Calculations on MgPb4S5 (R-3m) with HSE06 hybrid DFT yield a cell volume (hexagonal axes, Z = 3) of 739.7 Å³.

Calculations on Cr3Al2B2 (Cmmm) with DFT (PBEsol) (remark: not the ground state) yield a unit cell volume (Z = 2) of 145.7 Å³ and a volume per atom of 10.41 Å³.